First-principles data

compound, symmetry, functional, result
ordered HgSe0.2Te0.8, R3m, Stillinger-Weber (force field), "unit cell volume (hexagonal axes, 30 atoms) 975.9 Å³; volume per atom 32.53 Å³"
Hf8SiC3, R-3m, SevenNet-l3i5 (machine-learned potential), unit cell volume (hexagonal axes) 660.8 Å³; number of atoms in the cell 36; volume per atom 18.36 Å³
ordered In0.5Al0.5P0.5As0.5, R3m, PBE, "unit cell volume (hexagonal axes, 12 atoms) 298.1 Å³"
K4MnF6, R-3c, r2SCAN+U, unit cell volume (hexagonal axes) 1121 Å³; number of atoms in the cell 66